| formula | symmetry | functional | result |
|---|---|---|---|
| V3Ni4Ga2 | P-3m1 | DFT-r2SCAN | elastic tensor component C11 326 GPa; elastic tensor component C12 150 GPa; elastic tensor component C13 115 GPa; elastic tensor component C33 361 GPa; elastic tensor component C44 50.6 GPa; elastic tensor component C14 -52.4 GPa |
| trigonal RbScCr2O8 | P-3m1 | DFT-r2SCAN | elastic tensor component C11 92.9 GPa; elastic tensor component C12 38.5 GPa; elastic tensor component C13 14.5 GPa; elastic tensor component C33 33.1 GPa; elastic tensor component C44 17.2 GPa; elastic tensor component C14 4.4 GPa |
| triclinic Sr4CoIr3O12 | P-1 | r2SCAN+U | elastic tensor component C46 -4.1 GPa |
| Ba2LaAl2Sb4 | C2/m | r2SCAN+rVV10 | elastic tensor component C44 16.9 GPa; elastic tensor component C55 19.4 GPa; elastic tensor component C66 21.8 GPa; elastic tensor component C15 3.1 GPa; elastic tensor component C25 2.0 GPa; elastic tensor component C35 0.4 GPa |